Formula, Symmetry, Method, Remark, Result
UNiC2, P4/nmm, GGA-PBEsol, -, unit cell volume (8 atoms) 86.43 Å³; volume per atom 10.80 Å³
HgGa7, #225, PET-OMat-S (machine-learned potential), -, unit cell volume (32 atoms) 640.2 Å³
CaRuO4, #88, r²SCAN, not the ground state, unit cell volume 310.7 Å³; number of formula units Z 4
TiYAl2O6, P4/mmm, MACE-MPA-0 (machine-learned potential), -, conventional cell volume (10 atoms) 99.38 Å³
Sr6Te3S2Se, #5, SCAN+rVV10, -, conventional cell volume 785.8 Å³; number of formula units Z 2
WCo4Al, #216, vdW-DF-cx, -, cell volume V 275.6 Å³; number of atoms in the cell 24; volume per atom 11.48 Å³
PuPt, #221, r²SCAN, -, unit cell volume (Z = 1) 42.96 Å³; volume per atom 21.48 Å³
MoO(PO4), P4/n, r²SCAN, -, cell volume V (Z = 2) 164.5 Å³
germanium disulfide, #137, r²SCAN+rVV10, -, unit cell volume (6 atoms) 133.0 Å³
palladium diselenide, #58, PET-OMat-S (machine-learned potential), -, unit cell volume 126.9 Å³; number of atoms in the cell 6
CuICl, #8, r²SCAN+rVV10, -, cell volume V 158.6 Å³; number of formula units Z 2
ScB2N3, #155, r²SCAN+rVV10, -, "unit-cell volume (hexagonal axes, Z = 6) 385.4 Å³"
Mg8Te7O, #156, GGA-PBEsol, -, cell volume (16 atoms) 469.4 Å³
GdPd7Be, #216, r²SCAN, -, unit cell volume (Z = 4) 558.0 Å³
arsine, #40, HSE06+D3(BJ), -, volume of the unit cell 236.7 Å³; number of atoms in the cell 16; volume per atom 14.79 Å³
Pb2FeI6, #225, r²SCAN, -, unit cell volume (Z = 4) 1210 Å³
Ca2TaN3, #12, GGA-PBE, -, volume of the unit cell (24 atoms) 312.5 Å³
Ga2Al2P3As, #38, PET-OMat-S (machine-learned potential), -, volume of the unit cell 344.5 Å³; number of atoms in the cell 16
Ti2In, #194, SevenNet-0 (machine-learned potential), -, cell volume 111.0 Å³; number of formula units Z 2
Mg2GeZnO4, #10, MACE-MPA-0 (machine-learned potential), -, unit cell volume (Z = 1) 86.98 Å³
PdCuAl2, #123, PET-OMAD-S (machine-learned potential), -, unit cell volume 54.08 Å³; number of formula units Z 1; volume per atom 13.52 Å³
AuCuIn2Te4, #82, HSE, -, unit cell volume 509.6 Å³; number of formula units Z 2
Co2NiIn, I4/mmm, SevenNet-0 (machine-learned potential), -, cell volume (8 atoms) 106.0 Å³
rhombohedral antimony, -, rVV10, -, "unit cell volume (hexagonal axes, 6 atoms) 198.1 Å³"